Simulation summary

r2SCAN meta-GGA predicts that LiHfRhSn (space group F-43m) has an ε_elec from r2SCAN of 16.00.

r2SCAN meta-GGA gives InTbF4 (space group P3m1, No. 156) an ε_elec from r2SCAN of 3.24.

r2SCAN meta-GGA gives Al4GaN5 (space group I-4, No. 82) an ε_elec from r2SCAN of 4.47.

r2SCAN meta-GGA gives K2Se3 (space group Cmc2_1, No. 36) an ε_elec from r2SCAN of 5.75.

r2SCAN meta-GGA gives YHO (space group R-3m, No. 166) an ε_elec from r2SCAN of 4.34.

r2SCAN meta-GGA predicts that monoclinic Ga2Se3 has an ε_elec from r2SCAN of 7.08. As measured, Ga2Se3 (phase not stated) has an electronic permittivity of 8.9.

r2SCAN meta-GGA gives Al2SiTe (space group I-42d, No. 122) an ε_elec from r2SCAN of 9.70.

r2SCAN meta-GGA predicts that V2Hg3O6 (space group C2/m, No. 12) has an ε_elec from r2SCAN of 5.58.